DFT results

[GGA-PBE] BaSr3 in Fm-3m: elastic stiffness coefficient c44 = 15.43 GPa, VRH Poisson's ratio = 0.237
[GGA-PBE] tetragonal KZn2Si2 in I4/mmm, #139: atomic volume = 20 Å³/atom
[G0W0@r2SCAN] hexagonal RhSeCl in P63mc, #186: minimum direct band gap Eg (G0W0 on r2SCAN) = 2.34 eV, energy of the minimum direct gap above Eg in r²SCAN-based G₀W₀ = 0.10 eV
[r2SCAN meta-GGA] orthorhombic Rb2Te3 in Pnma, #62: calculated Eg^dir = 1.04 eV, calculated band gap including spin-orbit coupling = 0.88 eV
[r2SCAN meta-GGA] trigonal MgMn5As4 in P-3m1, #164: maximum magnetic moment on an individual atom = 4.33 μB, saturation magnetisation μ_0M_s = 0.00 T, energy of the lowest non-ferromagnetic order relative to the ferromagnetic state = -338 meV per magnetic atom
[VASP (PBE+U)] Ga17In19N36:Ba (10 nm thick): defect level above the VBM = 1.027 eV, e⁻ capture barrier = 0.00491 eV, log10 of the Shockley–Read–Hall lifetime = -9.99 s, log10 internal QE at 10 A/cm^2 drive = -2.28 %
[SCAN] trigonal Cd3HgZn2Te6 in P3m1, #156, 6 GPa: reciprocal of the direction-averaged inverse hole effective mass = 0.178 m0
[HSE06 hybrid DFT] rhombohedral Zn2In2S5 in R3m, #160: calculated energy band gap = 0.8 eV [measured: band gap 2.65 eV (IIIa, 77 K, direct, E perpendicular to c, reflection)]
[r2SCAN meta-GGA] alpha-magnesium, 4 GPa: intrinsic resistivity at 300 K = 4 μΩ-cm [measured: Mg (hcp, P63/mmc) at ambient pressure: resistivity 4.45 μΩ cm (polycrystal, 293 K)]
[PET-OMAD-S (machine-learned potential)] cubic Zr4CN3 in Pm-3m, #221: aggregate shear-wave velocity VS = 4.418 km s⁻¹, Debye temperature (elastic) = 637.4 K
[r2SCAN+U] cubic Rb2LiCrF6 in Fm-3m, #225: calculated Eg^dir = 4.02 eV
[PET-MAD-S 1.6 (machine-learned potential)] Zr2RuN in P63/mmc (remark: without LO-TO splitting): ω_max(Γ) = 469 cm^-1
[HSE03] orthorhombic Sr2PdSe3 in Immm, #71: calculated energy band gap = 0.0 eV
[GGA-PBEsol] tetragonal LaTcPO in P4/nmm, #129: crystallographic density Dx = 6.83 g/cc, total DOS at the Fermi energy = 0.61 per eV per atom
[r2SCAN+rVV10] rhombohedral VReCl6 in R3, #146: ΔEf = -1.3 eV per atom
[r2SCAN meta-GGA] trigonal K3NaAlH6 in P-3m1, #164: crystallographic density Dx = 1.33 g/cc, formation energy with respect to competing phases = 49 meV per atom, energy of cohesion = 2.20 eV per atom
[PET-OMAD-S (machine-learned potential)] tetragonal Pb2MoWO8 in I-4, #82: atomic volume = 15 Å³/atom
[GGA-PBE] cubic TaMo in Pm-3m, #221: atomic volume = 17 Å³/atom
[PET-OMAD-S (machine-learned potential)] tetragonal TiTa2NbC4 in I-4m2, #119: lowest q = 0 optical phonon frequency ν_opt (minus sign if imaginary) = 130.8 cm^-1
[r2SCAN+rVV10] tetragonal strontium chloride in P4/nmm, #129: ΔEf = -2.9 eV per atom [measured: SrCl2 (Fm-3m): formation enthalpy -828 kJ/mol (standard enthalpy, from Born-Haber cycle data)]
[r2SCAN meta-GGA] monoclinic BaHg2Sn2 in C2/m, #12: crystallographic density Dx = 8.60 g/cc, formation energy with respect to competing phases = -26 meV per atom, energy of cohesion = 2.36 eV per atom, total DOS at the Fermi energy = 0.19 per eV per atom
[r2SCAN meta-GGA] hexagonal Rb2LiGaF6 in P-6m2, #187: total magnetic moment per atom = 0.0 μ_B/atom
[r2SCAN meta-GGA] Cu6Ga4S9 in P1: total magnetic moment per atom = 0.0 μ_B/atom
[GGA-PBE] fluorite-type cobalt disilicide in Fm-3m, #225: near-Fermi-level density of states (DOS, window half-width ≈ 0.4 eV) = 0.347 states/eV per atom